Computed values

Within r2SCAN, GaInMgS4 in I-4, No. 82 (remark: without LO-TO splitting) is found to have a highest optical phonon frequency at Γ of 354 1/cm.
Sr2P2TeO9 in P-1, No. 2 was studied in r2SCAN (remark: without LO-TO splitting), where its highest optical phonon frequency at Γ equals 1177 1/cm.